The (100) face of wurtzite-derived zinc titanium nitride (outermost layer ZnTiN2, subsurface ZnTiN2, from the bulk band edges) was studied in HSE, where its CBM depth below vacuum equals 1.71 eV.
Within HSE, the (100) surface of CsFeCl4 (Pnma) (ending in Cl over Cs, from the bulk band edges) is found to have a CBM depth below vacuum of 3.95 eV.
cubic Cr2V (Fd-3m, no. 227) was studied in SG4, where its lowest optical phonon frequency at Γ (imaginary shown as negative) equals 210.2 cm⁻¹.
monoclinic RhAs4 (P21/c, no. 14) was studied in r²SCAN, where its real part ε1 of the complex permittivity for 633 nm light equals 12 and its ε2 at 633 nm equals 14.
Within r2SCAN+U, rhombohedral Os3Cu3CaLiO12 (R-3, no. 148) is found to have an atomic volume of 10.4 Å³/atom.
Within r2SCAN+rVV10, Rb2Cu2PuSe4 (C2/m) is found to have an electron band mass of 5.40 m₀.
Within r2SCAN+rVV10, orthorhombic La2PSe (Pmmn, no. 59) is found to have a La 5d partial density of states at the Fermi level per eV per La atom of 0.50, a La 4f partial density of states at the Fermi level per eV per La atom of 0.088, a P 3p partial density of states at the Fermi level per eV per P atom of 0.060 and a Se 4p partial density of states at the Fermi level per eV per Se atom of 0.046.
Within r²SCAN, NbCoNiIn (F-43m) (remark: metallic, and in good metals electrons carry most of the heat) is found to have a ratio of bulk modulus to shear modulus of 2.30, a longitudinal wave speed cL of 5.41 km/s, a transverse wave speed cT of 2.84 km/s, an average acoustic velocity of 3.17 km/s, a Debye temperature of 386 K and a minimum lattice thermal conductivity of 1.0 W/(m K).